{"compound": "Ca2O7Sb2", "space_group": "Imma", "method": "DFT (r2SCAN)", "ρ_calc [g/cm³]": 5.17, "decomposition energy ΔE_d (compound minus competing phases) [meV per atom]": -81, "cohesion energy [eV atom⁻¹]": 5.01}
{"compound": "Ba3SrTa2O9", "space_group": "P63/m", "method": "DFT (r2SCAN)", "ρ_calc [g/cm³]": 6.74, "decomposition energy ΔE_d (compound minus competing phases) [meV per atom]": -20, "cohesion energy [eV atom⁻¹]": 6.57}
{"compound": "Fe2O5", "space_group": "Imm2", "method": "r²SCAN+U", "ρ_calc [g/cm³]": 3.87, "decomposition energy ΔE_d (compound minus competing phases) [meV per atom]": 488}
{"compound": "Bi2InTe3", "space_group": "I4/mmm", "method": "r²SCAN+rVV10", "ρ_calc [g/cm³]": 7.85, "decomposition energy ΔE_d (compound minus competing phases) [meV per atom]": 185, "cohesion energy [eV atom⁻¹]": 2.66, "density of states at the Fermi energy [per eV per atom]": 0.40}
{"compound": "Ru3Pt", "space_group": "I4/mmm", "method": "DFT (PBEsol)", "ρ_calc [g/cm³]": 15.11, "mean nearest-neighbour distance [Å]": 2.665, "a-axis lattice constant [Å]": 3.791, "c [Å]": 15.24, "average Ru-site bond length (12 nearest neighbors) [Å]": 2.685}
{"compound": "Ca3GeN3", "space_group": "R-3", "method": "r²SCAN+rVV10", "ρ_calc [g/cm³]": 3.49, "decomposition energy ΔE_d (compound minus competing phases) [meV per atom]": 2, "cohesion energy [eV atom⁻¹]": 4.63}
{"compound": "Ca3O13Sr2V3", "space_group": "P-6", "method": "r²SCAN+rVV10", "ρ_calc [g/cm³]": 3.66, "cohesion energy [eV atom⁻¹]": 6.04}
{"compound": "O6SnTi2", "space_group": "P-31m", "method": "DFT (r2SCAN)", "ρ_calc [g/cm³]": 5.33, "decomposition energy ΔE_d (compound minus competing phases) [meV per atom]": 45, "cohesion energy [eV atom⁻¹]": 6.09}
{"compound": "AuInYb", "space_group": "P-62m", "method": "DFT (r2SCAN)", "ρ_calc [g/cm³]": 11.66, "decomposition energy ΔE_d (compound minus competing phases) [meV per atom]": -43, "cohesion energy [eV atom⁻¹]": 3.42}
{"compound": "MgAlBO4", "space_group": "P21/m", "method": "DFT (r2SCAN)", "ρ_calc [g/cm³]": 3.48, "decomposition energy ΔE_d (compound minus competing phases) [meV per atom]": 25, "cohesion energy [eV atom⁻¹]": 6.27, "observed": "MgAlBO4 (sinhalite, Pnma): density 3.46 g/cm³ (single crystal)"}
{"compound": "N8Zr7", "space_group": "Fm-3m", "method": "DFT (r2SCAN)", "ρ_calc [g/cm³]": 6.57, "decomposition energy ΔE_d (compound minus competing phases) [meV per atom]": 22, "cohesion energy [eV atom⁻¹]": 7.08, "density of states at the Fermi energy [per eV per atom]": 0.19}
{"compound": "Cu2MgS5Y2", "space_group": "I4/mmm", "method": "r²SCAN+rVV10", "ρ_calc [g/cm³]": 4.06, "decomposition energy ΔE_d (compound minus competing phases) [meV per atom]": 110, "cohesion energy [eV atom⁻¹]": 4.95, "density of states at the Fermi energy [per eV per atom]": 0.31}
{"compound": "Th2OsGa", "space_group": "Fm-3m", "method": "DFT (r2SCAN)", "ρ_calc [g/cm³]": 12.68, "decomposition energy ΔE_d (compound minus competing phases) [meV per atom]": 302, "cohesion energy [eV atom⁻¹]": 5.91, "density of states at the Fermi energy [per eV per atom]": 1.19}
{"compound": "amorphous S-Ge-Te (31 at.% Ge and 29 at.% Te, balance S)", "method": "r²SCAN+rVV10", "remark": "a learned potential made the glass", "volumetric mass density [g/cm³]": 3.949, "modulus of elasticity [GPa]": 18.467, "mean coordination number ⟨r⟩": 2.627, "mean bond length ⟨d⟩ [Å]": 2.401, "E_form [eV atom⁻¹]": -0.139}
{"compound": "rhombohedral GaLaO3", "method": "DFT (r2SCAN)", "ρ_calc [g/cm³]": 7.21, "decomposition energy ΔE_d (compound minus competing phases) [meV per atom]": -13, "cohesion energy [eV atom⁻¹]": 6.00, "observed": "GaLaO3 (perovskite, Pnma): density 7.208 g/cm³ (from unit-cell volume)"}
{"compound": "CoPd3", "space_group": "P63/mmc", "method": "DFT (r2SCAN)", "ρ_calc [g/cm³]": 11.02, "decomposition energy ΔE_d (compound minus competing phases) [meV per atom]": 47, "cohesion energy [eV atom⁻¹]": 4.23, "density of states at the Fermi energy [per eV per atom]": 1.05}
{"compound": "Al7Sb9", "space_group": "F-43m", "method": "r²SCAN+rVV10", "ρ_calc [g/cm³]": 4.40, "decomposition energy ΔE_d (compound minus competing phases) [meV per atom]": 96, "cohesion energy [eV atom⁻¹]": 3.32, "density of states at the Fermi energy [per eV per atom]": 0.14}
{"compound": "Ag2Nb2O7", "space_group": "R3m", "method": "DFT (r2SCAN)", "ρ_calc [g/cm³]": 6.05, "decomposition energy ΔE_d (compound minus competing phases) [meV per atom]": 90, "cohesion energy [eV atom⁻¹]": 5.32, "density of states at the Fermi energy [per eV per atom]": 0.16}
{"compound": "rock-salt CTh", "space_group": "Fm-3m", "method": "DFT (r2SCAN)", "ρ_calc [g/cm³]": 10.51, "decomposition energy ΔE_d (compound minus competing phases) [meV per atom]": -2, "cohesion energy [eV atom⁻¹]": 7.19, "density of states at the Fermi energy [per eV per atom]": 0.40, "observed": "density 10.67 g/cm³ (NaCl type, X-ray density), cohesive energy 1435 kJ/mol (heats of formation)"}
{"compound": "amorphous silicon germanium strontium oxide (Ge/(Si+Ge+Sr) = 0.2, Sr/(Si+Ge+Sr) = 0.1)", "method": "r²SCAN+rVV10", "remark": "a learned potential made the glass", "density d [g/cm³]": 2.86}
{"compound": "MoSn2", "space_group": "I4/mmm", "method": "DFT (r2SCAN)", "ρ_calc [g/cm³]": 9.49, "decomposition energy ΔE_d (compound minus competing phases) [meV per atom]": 166, "cohesion energy [eV atom⁻¹]": 3.89, "density of states at the Fermi energy [per eV per atom]": 0.09}
{"compound": "amorphous Te-Sb-Se (13 at.% Sb and 11 at.% Se, balance Te)", "method": "r²SCAN+rVV10", "remark": "a learned potential made the glass", "volumetric mass density [g/cm³]": 5.750, "modulus of elasticity [GPa]": 20.578, "mean coordination number ⟨r⟩": 2.431, "mean bond length ⟨d⟩ [Å]": 2.830, "E_form [eV atom⁻¹]": 0.061}
{"compound": "Cs4F10Pb3", "space_group": "I4/mmm", "method": "DFT (r2SCAN)", "ρ_calc [g/cm³]": 5.59, "decomposition energy ΔE_d (compound minus competing phases) [meV per atom]": 8, "cohesion energy [eV atom⁻¹]": 3.87}
{"compound": "amorphous IGTO (Sn:Ga:In = 54:24:22)", "method": "r²SCAN+rVV10", "remark": "a learned potential made the glass", "volumetric mass density [g/cm³]": 6.376, "modulus of elasticity [GPa]": 121.067, "cation coordination number (mean)": 5.543, "mean bond length ⟨d⟩ [Å]": 2.052, "E_form [eV atom⁻¹]": -1.810}
{"compound": "Co-Cu-Nb-Ti-Zr glass (18.8 at.% Cu, 18.8 at.% Nb, 18.8 at.% Ti and 18.8 at.% Zr, balance Co)", "method": "DFT (r2SCAN)", "remark": "a learned potential made the glass", "density d [g/cm³]": 7.45}
{"compound": "CdAlBr5", "space_group": "Immm", "method": "hybrid DFT (HSE06)", "ρ_calc [g/cm³]": 4.197, "mean nearest-neighbour distance [Å]": 2.507, "a-axis lattice constant [Å]": 4.979, "b-axis length [Å]": 8.298, "c [Å]": 10.32, "d_avg (Br site to first-shell neighbours) [Å]": 2.496}
{"compound": "Ca3O12Ti5", "space_group": "Ia-3d", "method": "DFT (r2SCAN)", "ρ_calc [g/cm³]": 3.70, "decomposition energy ΔE_d (compound minus competing phases) [meV per atom]": 22, "cohesion energy [eV atom⁻¹]": 6.54}
{"compound": "CsGe2Si2Te4Ti4", "space_group": "Cmm2", "method": "DFT (r2SCAN)", "ρ_calc [g/cm³]": 5.22, "decomposition energy ΔE_d (compound minus competing phases) [meV per atom]": 31, "cohesion energy [eV atom⁻¹]": 4.26, "density of states at the Fermi energy [per eV per atom]": 0.34}
{"compound": "Ir9O", "space_group": "C2/m", "method": "DFT (r2SCAN)", "ρ_calc [g/cm³]": 21.02, "decomposition energy ΔE_d (compound minus competing phases) [meV per atom]": 236, "cohesion energy [eV atom⁻¹]": 6.60, "density of states at the Fermi energy [per eV per atom]": 0.86}
{"compound": "amorphous Te-As-Ge (39 at.% As and 6 at.% Ge, balance Te)", "method": "r²SCAN+rVV10", "remark": "a learned potential made the glass", "volumetric mass density [g/cm³]": 5.336, "modulus of elasticity [GPa]": 20.636, "mean coordination number ⟨r⟩": 2.573, "mean bond length ⟨d⟩ [Å]": 2.640, "E_form [eV atom⁻¹]": 0.104}
{"compound": "IrPtZn2", "space_group": "P4/mmm", "method": "DFT (r2SCAN)", "ρ_calc [g/cm³]": 15.60, "cohesion energy [eV atom⁻¹]": 4.34, "density of states at the Fermi energy [per eV per atom]": 0.236}
{"compound": "CaGeMgSi2", "space_group": "Pm", "method": "DFT (r2SCAN)", "ρ_calc [g/cm³]": 2.768, "mean nearest-neighbour distance [Å]": 2.569, "a-axis lattice constant [Å]": 6.744, "b-axis length [Å]": 4.197, "c [Å]": 8.191, "lattice angle β of the conventional cell [°]": 90.51}